DFT results

When the 193Ir Mössbauer spectrum of NaTlIrF6 (P-31c) is calculated with r2SCAN, the isomer shift against Ir metal (Ir) is -1.81 mm/s.

When Mg3Sc2UN6 (C2/m) is calculated with r2SCAN, the hole mass (along b) is 1.5 m_e, the hole mass (at 3° from [101]) is 1.6 m_e and the hole mass (at 4° from [10−1]) is 3.0 m_e.

We ran r²SCAN with HSE06 band edges on Li on Hg's site in Ag2HgSiS4 (I-42m) (in the growth that favours it most) and found that its formation energy with Fermi level at valence band top (charge +1) is 1.15 eV, its formation energy with Fermi level at valence band top (charge 0) is 0.81 eV and its formation energy with Fermi level at valence band top (charge -1) is 0.90 eV.

We ran HSE06 on Mg3Al2Si3O12 (Ia-3d) and found that its calculated least direct gap is 7.12 eV. As measured, it has a band gap of 8.7 eV (pyrope, 300 K, normal-incidence specular reflectance).

We ran r²SCAN+U+rVV10 on MoO5P (#85) and found that its shear modulus is 55.5 GPa, its Young's modulus is 131 GPa, its Poisson ratio is 0.18, its density is 4.32 g/cm³, its hydrostatic bulk modulus is 59.0 GPa and its universal anisotropy index is 1.5. Experiment gives it a density of 4.19 g/cm³ (single crystal, X-ray density, X-ray diffraction).

We ran r2SCAN on PtMnTi2C (#123) and found that its wavelength (dip in reflectance) is 460 nm and its reflectance (dip in reflectance) is 45 %.

We ran r²SCAN+rVV10 on SnHf2S5Se (#156) and found that its energy of formation is -1.4 eV per atom.

We ran r²SCAN+rVV10 with HSE06 band edges on antisite Si on the S sublattice in SmCsSiS4 (#19) (Wyckoff position 4a (0.12, 0.07, 0.22)) and found that its unpaired electrons (charge +2) is 0.00, its unpaired electrons (charge +1) is 1, its unpaired electrons (charge 0) is 0.00, its unpaired electrons (charge -1) is 1 and its unpaired electrons (charge -2) is 0.00.

When BeRb2F4 (#62) is calculated with r²SCAN shifted to the HSE06 gap, the onset of direct absorption at 1 per μm is 9.53 eV, the calculated onset above band gap is 0.35 eV, the onset of direct absorption at 10 per μm is 10.24 eV, the direct absorption at 589 nm is 0.00 per μm and the efficiency of an ideal solar cell 0.5 μm thick by direct absorption is 0.0 %.

When Hg2BrF2 (#2) is calculated with r²SCAN+rVV10 shifted to the HSE06 gap, the refractive index at long wavelengths is 2.11, the electronic permittivity is 4.46, the refractive index at 589 nm is 2.22, the birefringence at long wavelengths is 0.203, the birefringence at 589 nm is 0.254 and the Abbe number is 13.

We ran r²SCAN+rVV10 shifted to the HSE06 gap on AuFrBr3 (#139) and found that its refractive index at long wavelengths is 3.14, its electronic permittivity is 9.87, its birefringence at long wavelengths is 1.440, its birefringence at 589 nm is 0.991, its onset of direct absorption at 1 per μm is 0.91 eV and its calculated onset above band gap is 0.04 eV.

We ran r2SCAN on Zn4Ag4ScYSr2 (#12) (strained +1.12% in shear between [001] and [010]) and found that its mean distance to the nearest neighbour is 2.813 Å, its shortest distance from Ag to its first shell of neighbours is 2.587 Å and its longest distance from Ag to its first shell of neighbours is 3.077 Å.

We ran r2SCAN on YSrBO4 (#11) and found that its electrons per atom (filled shells, Y 4d) is 1.2, its band centre from the valence band top (filled shells, Y 4d) is -2.54 eV, its electrons per atom (filled shells, B 2p) is 0.9, its band centre from the valence band top (filled shells, B 2p) is -4.34 eV, its electrons per atom (filled shells, O 2p) is 5.0 and its band centre from the valence band top (filled shells, O 2p) is -2.14 eV.

When Pt3RhLa2Ge4 (#115) is calculated with r2SCAN, the mean Bader basin volume (La) is 20.8 Å³, the mean Bader basin volume (Rh) is 19.4 Å³, the mean Bader basin volume (Pt) is 22.9 Å³ and the mean Bader basin volume (Ge) is 15.6 Å³.

When V3Ag (Cmmm) is calculated with r2SCAN, the wavelength (dip in reflectance) is 420 nm and the reflectance (dip in reflectance) is 52 %.

When HfCuZn2 (Cmcm) is calculated with r2SCAN, the states at the Fermi level is 0.56 per eV per atom.

We ran r2SCAN on AlSrGe (#187) and found that its bulk modulus is 52 GPa.

When PtDySi (#62) is calculated with r2SCAN, the interband ε2 (3 eV) is 11 and the interband ε2 (5 eV) is 9.2.

We ran r2SCAN on CuBaAs (#187) and found that its elastic constant C44 is 30.72 GPa, its Poisson's ratio (Hill average) is 0.231, its longitudinal speed of sound in a polycrystal is 4.190 km/s, its transverse speed of sound in a polycrystal is 2.477 km/s and its elastic Debye temperature is 279.3 K.

When PS3F (#7) is calculated with r2SCAN, the powder d is 15.9 pm/V, the largest d with pump and harmonic polarised alike is 37.9 pm/V and the Miller ratio is 0.633 pm/V.

We ran HSE06 on infinite-layer NiLaO2 and found that its calculated band gap is 0.0 eV.

When Cu3TlK2F12 (#12) is calculated with r2SCAN, the net moment is 0.0 μB per atom.

We ran r2SCAN on WBeSiO6 (#149) and found that its volume is 8 Å³ per atom.

When non-crystalline ZrAlNi (atomic ratio Zr:Al:Ni = 55:27:18) is calculated with r2SCAN (remark: a learned potential made the glass), the harmonic heat capacity (500 K) is 0.357 J/(g K) and the harmonic heat capacity (600 K) is 0.360 J/(g K).

When the (10-11) surface of Ca4Au2Ge (R-3m) (8.6 Å film) is calculated with r²SCAN+rVV10, the density of states within about 0.2 eV of the Fermi level is 0.348 states/eV per atom.

When Tl3NbS4 (I-43m) is calculated with r²SCAN+rVV10 shifted to the HSE06 gap, the refractive index at long wavelengths is 2.66, the electronic permittivity is 7.05, the refractive index at 589 nm is 2.89, the Abbe number is 8.7, the onset of direct absorption at 1 per μm is 3.13 eV and the calculated onset above band gap is 0.00 eV.

We ran r2SCAN on Nb2RuPtSn2 (I-42d) and found that its electronic permittivity is 21.8, its ionic permittivity is 11.1, its refractive index is 4.67, its birefringence is 0.008, its reflectance below the gap is 0.419 and its electronic polarisability is 25.0 Å³ per formula unit.

When CO4SF2 (#101) is calculated with r²SCAN+rVV10, the depth of the self-trapped hole's level is 0.30 eV and the hole self-trapping energy is 0.10 eV.

When Co8B (#225) is calculated with r2SCAN, the density is 8.59 g/cm³, the energy above competing phases is 174 meV/atom, the cohesive energy is 4.78 eV/atom and the states at Fermi level is 0.61 per eV per atom.

We ran r2SCAN on PtRh2Ta (#123) and found that its field gradient's asymmetry (Ta) is 0.00, its field gradient Vzz (Rh) is -3.42 ×10²¹ V/m² and its field gradient's asymmetry (Rh) is 0.32.

We ran HISS on ThCr2Si2-type Rh2BaAs2 and found that its density of states within about 0.2 eV of the Fermi level is 0.382 states/eV per atom.

We ran PET-OMat-S (machine-learned potential) on Rh2Re (#63) (P = 2.5 GPa) and found that its lowest optical phonon at the zone centre (negative if imaginary) is 91.66 cm⁻¹.